First-principles data

r2SCAN+U gives CaMn3O13P3 [P21/m, #11] (T = 600 K) a median heat-carrier speed in the least thermally conductive direction of 2.3 km/s and a median relaxation time τ of the heat carriers in the most thermally resistive direction of 1.6 ps.